DFT results

With DFT-HSE06, we obtain for trigonal KIn$_3$O$_2$F$_6$ (space group P$\bar{3}$m1, trigonal) a calculated minimum vertical gap between the valence and conduction bands of 4.88 eV and a calculated E$_g$ (with SOC) of 4.88 eV. With DFT-HSE06, we obtain for hexagonal LiN$_3$·H$_2$O (space group P6$_3$/mcm, hexagonal) a calculated minimum vertical gap between the valence and conduction bands of 5.01 eV and a calculated E$_g$ (with SOC) of 5.01 eV. With DFT-HSE06, we obtain for orthorhombic SrTeS3 (space group No. 62) a calculated minimum vertical gap between the valence and conduction bands of 2.89 eV, a calculated E$_g$ (with SOC) of 2.44 eV and a calculated lowest direct bandgap including spin-orbit interaction of 2.80 eV. With DFT-HSE06, we obtain for monoclinic SnTeSe$_4$ (space group C2/m, monoclinic) a calculated minimum vertical gap between the valence and conduction bands of 1.34 eV, a calculated E$_g$ (with SOC) of 0.48 eV and a calculated lowest direct bandgap including spin-orbit interaction of 1.27 eV. Calculations on Ba2CoF6 (space group I4/mmm) with r²SCAN+U yield a calculated minimum vertical gap between the valence and conduction bands of 3.84 eV. Calculations on tetragonal Tl$_2$PbNpF$_8$ (space group I$\bar{4}$m2, tetragonal) with DFT-HSE06 yield a calculated minimum vertical gap between the valence and conduction bands of 3.46 eV. Calculations on triclinic C$_{10}$H$_{22}$PPt (space group P$\bar{1}$, triclinic) with DFT-HSE06 yield a calculated minimum vertical gap between the valence and conduction bands of 4.07 eV, a calculated E$_g$ (with SOC) of 4.04 eV and a calculated lowest direct bandgap including spin-orbit interaction of 4.07 eV. With DFT-HSE06, we obtain for monoclinic K$_3$Y$_2$PuS$_6$ (space group C2/m, monoclinic) a calculated minimum vertical gap between the valence and conduction bands of 2.79 eV.